Sr2Bi2O2Te3 (C2/m, #12) (300 K) was studied in r2SCAN+rVV10, where its a-axis κ_ph within one 100 nm crystallite equals 0.68 W/(m·K), its lattice contribution to the thermal conductivity along b within one grain of size 100 nm equals 2.0 W/(m·K) and its lattice thermal conductivity along the c axis within a single 100 nm grain equals 0.82 W/(m·K).
Within r2SCAN+rVV10, P2Se (P21/m) (at 300 K) is found to have an a-axis κ_ph within one 100 nm crystallite of 3.0 W/(m·K), a lattice contribution to the thermal conductivity along b within one grain of size 100 nm of 14 W/(m·K) and a lattice thermal conductivity along the c axis within a single 100 nm grain of 0.90 W/(m·K).
Within DFT-r2SCAN, Sn3O4 (P42/mbc, #135) (600 K) is found to have an a-axis κ_ph within one 100 nm crystallite of 1.8 W/(m·K), a lattice contribution to the thermal conductivity along b within one grain of size 100 nm of 1.8 W/(m·K) and a lattice thermal conductivity along the c axis within a single 100 nm grain of 3.5 W/(m·K).
Within DFT-r2SCAN, K4Be3O5 (C2/c, #15) (300 K) is found to have an a-axis κ_ph within one 100 nm crystallite of 0.85 W/(m·K), a lattice contribution to the thermal conductivity along b within one grain of size 100 nm of 3.1 W/(m·K) and a lattice thermal conductivity along the c axis within a single 100 nm grain of 0.91 W/(m·K).